Computed values

Crystal, Space group, Case, Functional, Remark, Result
BiSbTe3, R3m, -, r2SCAN + spin-orbit coupling, "The undoped crystal's own electrons and holes change the coefficient by 10 μV/K or more up to 10¹⁹ per cm³ at 300 K, up to 10²⁰ at 600 K and up to 10²⁰ at 900 K, and the second set's often at heavier doping and lower temperature too. Those values hang on the gap, and on giving electrons and holes the same relaxation time. r2SCAN usually makes a gap too narrow. HSE06 gives these bands a gap of 0.06 eV", intrinsic S at T = 300 K (DOS scattering model) 50 μV/K; intrinsic S at T = 600 K (DOS scattering model) -33 μV/K; intrinsic S at T = 900 K (DOS scattering model) -57 μV/K
Fr2AuOH, P21/m, -, r2SCAN+rVV10, -, CBM effective mass 0.55 m_e
BaSrSn6, R-3m, -, r²SCAN, -, barium 5p occupation number per atom 6.0; Ba 5p-band center vs. E_F (occupied states) -13.80 eV; tin 5s occupation number per atom 1.7; Sn 5s-band center vs. E_F (occupied states) -6.88 eV; tin 5p occupation number per atom 2.7; Sn 5p-band center vs. E_F (occupied states) -2.65 eV
O5PRbTi, Pna21, "Gd dopant on a Rb site (GdRb), site 4a at 0.12 0.78 0.25", r2SCAN with HSE06 band edges, further charges may be stable, number of unpaired non-4f electrons (q = +2) 0.00; number of unpaired non-4f electrons (q = +1) 1; number of unpaired non-4f electrons (q = 0) 2